* rhodium boride (Rh5B2) in #15: r2SCAN meta-GGA volume of the unit cell 326.5 Å³, number of atoms in the cell 28, volume per atom 11.66 Å³
* zinc sulfate in #7: DFT (PBE) unit-cell volume (Z = 2) 188.8 Å³, volume per atom 15.73 Å³
* Nb3W3C5 in Cm: DFT (PBE) conventional cell volume 257.5 Å³, number of atoms in the cell 22
* tantalum rhenium boride (TaRe2B) in #63: r2SCAN meta-GGA cell volume V 209.0 Å³, number of formula units Z 4
* LiCa2PO in #123: DFT (PBEsol) volume of the conventional unit cell (5 atoms) 84.29 Å³
* lithium gallate in #156: DFT (PBEsol) volume of the unit cell (4 atoms) 43.10 Å³
* BiSeCl in P63mc: r²SCAN+D4 unit cell volume 179.7 Å³, number of atoms in the cell 6
* Ge5Sb2Te5 in #8: r²SCAN+D4 unit cell volume (Z = 2) 669.1 Å³
* CsGeO6I in #149: LAK cell volume (Z = 1) 152.0 Å³
* rock-salt lanthanum nitride: PET-OMAD-S (machine-learned potential) unit-cell volume (8 atoms) 147.8 Å³, volume per atom 18.47 Å³
* Zr2SiAsTe2 in P-4m2: rVV10 unit-cell volume (6 atoms) 144.6 Å³
* Si6C3Sn2Ge in #8: r2SCAN meta-GGA conventional cell volume 414.1 Å³, number of atoms in the cell 24
* ScNi3Ga2 intermetallic in #194: DFT (PBEsol) unit-cell volume 158.5 Å³, number of formula units Z 2
* Cs2ThPbSeS3 in #6: HSE06 hybrid DFT unit cell volume (Z = 1) 265.0 Å³
* Cu3H2Si4CO14 in #2: r²SCAN+U+rVV10 volume of the unit cell (24 atoms) 265.7 Å³
* potassium copper niobium sulfide (KCu2NbS4) in #40: HSE06 hybrid DFT unit-cell volume 784.3 Å³, number of formula units Z 4
* Al2BP3O12 in #5: r2SCAN meta-GGA conventional cell volume 552.6 Å³, number of atoms in the cell 36
* La3Ni2P2N3 in #139: r2SCAN meta-GGA unit cell volume 309.4 Å³, number of atoms in the cell 20
* RuCoNi intermetallic in #8: revTPSS cell volume V 138.9 Å³, number of atoms in the cell 12
* CrPt5 intermetallic in #189: HISS (remark: not the ground state) cell volume 90.71 Å³, number of formula units Z 1, volume per atom 15.12 Å³
* silver chromium manganese selenide (AgCr4MnSe8) in #216: DFT (PBEsol) unit cell volume (Z = 4) 1156 Å³, volume per atom 20.64 Å³
* MgMo2O7 in P21: r2SCAN meta-GGA unit cell volume (20 atoms) 318.0 Å³
* C15 HoIr2: BLYP volume of the unit cell (Z = 8) 451.7 Å³
* rubidium copper rhodium bromide (RbCu2RhBr6) in #162: r²SCAN+rVV10 unit cell volume 303.1 Å³, number of formula units Z 1
* Mg6RuGa2 intermetallic in #189: r2SCAN meta-GGA volume of the conventional unit cell (Z = 1) 167.8 Å³
* W2Ge in P4/nmm: r2SCAN meta-GGA cell volume (Z = 6) 277.2 Å³
* rubidium palladium fluoride (Rb2PdF6) in #225: SevenNet-l3i5 (machine-learned potential) unit cell volume (Z = 4) 672.0 Å³
* La2Fe12Si7 in P-6: r2SCAN meta-GGA conventional cell volume (21 atoms) 295.1 Å³
* lanthanum palladium silicide (LaPd2Si) in #166: DFT (PBE) cell volume (hexagonal axes, Z = 3) 247.4 Å³
* MgYAu4 intermetallic in #216: rVV10 volume of the unit cell 504.6 Å³, number of formula units Z 4
* La2CuSiAl6 in #99: r2SCAN meta-GGA cell volume (10 atoms) 199.0 Å³, volume per atom 19.90 Å³
* ZrSSe in #31: DFT-LDA volume of the conventional unit cell 275.8 Å³, number of formula units Z 4